DFT results

[r2SCAN meta-GGA] triclinic FeNi7Rh2 (space group P-1): μ_0M = 1.01 T, spin polarization of the density of states at the Fermi level = -67 %
[r2SCAN meta-GGA] Zr2CoCu (space group Fm-3m): μ_0M = 0.062 T, spin polarization of the density of states at the Fermi level = 18 %